Calculated properties

- Mn2FeCoAl8 [I4/mmm]: SOGGA unit-cell volume (24 atoms) 305.2 Å³, volume per atom 12.72 Å³
- RbTa8B2Te8 [Cm]: DFT-r2SCAN unit-cell volume 1061 Å³, number of formula units Z 2
- Zn3CdTe4 [P-43m]: bond-order (force field) unit-cell volume 232.0 Å³, number of atoms in the cell 8
- Zr2Se [P63/mmc]: MS-PBEl unit-cell volume 131.3 Å³, number of formula units Z 2
- W3V [Fm-3m]: r2SCAN+SOC unit-cell volume 243.5 Å³, number of atoms in the cell 16
- InHf4S8 [R-3m]: DFT-r2SCAN unit-cell volume (hexagonal axes) 1036 Å³, number of formula units Z 3, volume per atom 26.56 Å³
- lutetia [P-3m1]: SevenNet-l3i5 (machine-learned potential) unit-cell volume (Z = 1) 63.58 Å³
- Sc2SnGe [C2/m]: DFT-r2SCAN unit-cell volume 342.1 Å³, number of atoms in the cell 16
- HfRh3B [Pm-3m]: DFT-HSE06 unit-cell volume 68.08 Å³, number of formula units Z 1, volume per atom 13.62 Å³
- K3P7S19 [P1]: r2SCAN+rVV10 unit-cell volume 697.7 Å³, number of atoms in the cell 29
- RbK2LiH4 [Cmcm]: DFT-r2SCAN unit-cell volume 660.2 Å³, number of formula units Z 4
- Rb2Tl4TaNbSe8 [P-42m]: PET-OMat-S (machine-learned potential) unit-cell volume 553.1 Å³, number of atoms in the cell 16